{"compound": "C32H36N2O4S2", "space_group": "P-1", "method": "r2SCAN+rVV10", "V/N [Å³/atom]": 9.1}
{"compound": "Sr2BiF8", "space_group": "Immm", "method": "r²SCAN", "optical reflectivity R at 450 nm [%]": 5, "optical reflectivity R at 550 nm [%]": 6, "optical reflectivity R at 633 nm [%]": 6, "optical reflectivity R at 650 nm [%]": 8}
{"compound": "ordered Mg0.5Hg0.5S", "space_group": "P3m1", "system": "holes", "method": "HSE06 + spin-orbit coupling", "maximum PF/τ at 300 K [×10¹⁰ W/(m K² s)]": 12, "maximum PF/τ at 600 K [×10¹⁰ W/(m K² s)]": 29, "maximum PF/τ at 900 K [×10¹⁰ W/(m K² s)]": 44}
{"compound": "BaAgScSe2S", "space_group": "Cmcm", "method": "r²SCAN", "elastic stiffness C44 [GPa]": 27.1, "elastic stiffness C55 [GPa]": 29.2, "elastic stiffness C66 [GPa]": 34.0}